Computed values

We ran r2SCAN with HSE06 band edges on an interstitial H atom in Ba₄O₁₀Sn₃ [I4/mmm, no. 139] and found that its E(+/0) - E_VBM is 3.11 eV and its E_CBM - E(+/0) is 0.01 eV. We ran HSE on a missing Bi atom in tetragonal scheelite bismuth orthovanadate [I4₁/a, no. 88] and found that its E(3+/2+) - E_VBM is 0.64 eV and its E_CBM - E(3+/2+) is 2.64 eV. When Pb on the Bi site in Bi₆CaO₂₀V₄ [P1̄, no. 2] (2i site at (0.2, 0.71, 0.67)) is calculated with HSE, the E(+/-) - E_VBM is 0.95 eV and the E_CBM - E(+/-) is 3.03 eV. We ran HSE on N on the O site in ErKO₂ [R3̄m, no. 166] (remark: 4f levels left out) and found that its E(2+/+) - E_VBM is 1.02 eV, its E_CBM - E(2+/+) is 4.62 eV, its E(+/0) - E_VBM is 1.34 eV, its E_CBM - E(+/0) is 4.30 eV, its E(0/-) - E_VBM is 2.49 eV and its E_CBM - E(0/-) is 3.15 eV. We ran r2SCAN with HSE06 band edges on Si on the Ga site in Ga₃LaO₇Sr [Cmm2, no. 35] (4d position, fractional coordinates 0.14, 0, 0.48) (remark: further charges may be stable) and found that its E(+/-) - E_VBM is 4.63 eV and its E_CBM - E(+/-) is 0.41 eV. We ran HSE on Fe on the Ga site paired with a native Ga interstitial in GaN (gallium(III) nitride) (remark: Fe_Ga–Ga_i(+2) has rearranged away from the named sites; Fe_Ga–Ga_i(+1) has rearranged away from the named sites) and found that its E(2+/+) - E_VBM is 1.80 eV and its E_CBM - E(2+/+) is 1.40 eV. We ran DD-RSH-CAM on Sn on the Al site in AlN (aluminium nitride) and found that its E(+/-) - E_VBM is 5.21 eV and its E_CBM - E(+/-) is 1.26 eV. When Zr on the Y site in Au₃Bi₄Y₃ [I4̄3d, no. 220] is calculated with r2SCAN+rVV10 with HSE06 band edges, the E(+/0) - E_VBM is 0.74 eV and the E_CBM - E(+/0) is 0.00 eV. We ran r2SCAN with HSE06 band edges on Mn on the In site in In₆MoO₁₂ [R3̄, no. 148] (remark: further charges may be stable) and found that its E(2+/+) - E_VBM is 1.28 eV and its E_CBM - E(2+/+) is 2.39 eV. When a native As interstitial in As₂CaO₆ [P3̄1m, no. 162] is calculated with r2SCAN with HSE06 band edges, the E(5+/3+) - E_VBM is 1.85 eV, the E_CBM - E(5+/3+) is 3.86 eV, the E(3+/+) - E_VBM is 2.64 eV, the E_CBM - E(3+/+) is 3.07 eV, the E(+/0) - E_VBM is 4.61 eV and the E_CBM - E(+/0) is 1.10 eV. When La on the Hf site paired with a missing O atom in baddeleyite-type hafnium dioxide is calculated with PBE0, the E(2+/+) - E_VBM is 0.54 eV, the E(+/0) - E_VBM is 4.33 eV, the E(0/-) - E_VBM is 4.97 eV and the E(-/2-) - E_VBM is 5.90 eV. When Al on the Te site in amorphous O-Te (33.3 at.% Te, balance O) (⟨…⟩ over sites) is calculated with r²SCAN (remark: the same calculation in HSE06 failed its lab check; a learned potential made the glass), the E(0/-) - E_VBM is 0.39 eV.